| crystal | space group | case | theory | remark | result |
|---|---|---|---|---|---|
| Al3Ru3TiW | Pmm2, No. 25 | - | r²SCAN | - | E_form -0.33 eV atom⁻¹ |
| HgMgS2 | Cm, No. 8 | +2% biaxial strain in the (001) plane, other dimensions held | r²SCAN | - | energy relative to the unstrained structure 7.510 meV/atom; average in-plane normal stress (+ tensile, − compressive) 2.439 GPa |
| MgSc2Se2Te2 | P1, No. 1 | on the lattice of MgGa2Se2Te2 | GGA-PBEsol | - | low-frequency dielectric constant 10.5 |
| dysprosium oxysulfide | P-3m1, No. 164 | positive charge carriers (holes) | r²SCAN + SOC | - | Seebeck coefficient at 600 K and a carrier concentration of 1e+18 cm⁻³ 674 μV/K; Seebeck coefficient at 600 K and a carrier concentration of 1e+19 cm⁻³ 476 μV/K; Seebeck coefficient at 600 K and a carrier concentration of 1e+20 cm⁻³ 284 μV/K; Seebeck coefficient at 600 K and a carrier concentration of 1e+21 cm⁻³ 113 μV/K |
| Cl5Cs | C2/m, No. 12 | - | r²SCAN+rVV10 | - | calculated bandgap 2.50 eV |
| Al2CaEu2Ge4 | C2/m, No. 12 | - | r²SCAN | - | magnitude of the Eu quadrupole coupling constant 119 MHz; max. NQR freq. (Eu) 33.3 MHz; Al-site Vzz 1.66 ×10²¹ V/m²; Al-site field-gradient asymmetry parameter 0.60; magnitude of the Al quadrupole coupling constant 5.88 MHz; max. NQR freq. (Al) 1.66 MHz |
| WRuB | C2/m | - | r²SCAN | - | elastic modulus c44 163 GPa; elastic modulus c55 152 GPa; elastic modulus c66 210 GPa; elastic modulus c15 27.8 GPa; elastic modulus c25 18.9 GPa; elastic modulus c35 -62.6 GPa |
| CuNi2S4 | Cmmm, No. 65 | - | r²SCAN | - | calculated bandgap 0.00 eV |
| titanium(IV) selenide | R-3m, No. 166 | - | r²SCAN+rVV10 | - | volume-specific absorption cross-section σ_abs/V of a small sphere in H₂O (400–700 nm) 16 μm²/μm³; volume-specific absorption cross-section σ_abs/V of a small sphere in H₂O (700–1350 nm) 3.9 μm²/μm³ |
| Co8Hf | I4/mmm, No. 139 | spins ferromagnetic | r²SCAN | - | density of electronic states g(E) within roughly 0.4 eV on either side of the Fermi level 0.792 states/eV per atom; spin polarisation in the vicinity of the Fermi level -70.37 %; largest atomic spin magnetic moment 1.808 Bohr magnetons |
| Co3H | P63/mmc, No. 194 | - | r²SCAN | - | B0 222 GPa |
| AlCu2InSe4 | I-42m, No. 121 | V_In defect, in the growth that favours it most | r²SCAN with HSE06 band edges | further charges may be stable | defect formation energy E^f for a mid-gap Fermi level 2.00 eV |